Simulation summary

Q: What does scattering in proportion to the density of states in r2SCAN with spin-orbit coupling give for NaGeAs (R3m) (temperature: 900, doping: 20)?
A: The Seebeck coefficient with 10²⁰ electrons per cm³ at 900 K, with scattering in proportion to the density of states is -194 μV/K and the Seebeck coefficient with 10²⁰ holes per cm³ at 900 K, with scattering in proportion to the density of states is 225 μV/K.